DFT results

* Sc2Ti2O5Se2 [I4/mmm]: r2SCAN unit cell volume 340.3 Å³, number of atoms in the cell 22
* YCuMg3S5 [Pnnm]: HSEsol unit cell volume 711.2 Å³, number of atoms in the cell 40, volume per atom 17.78 Å³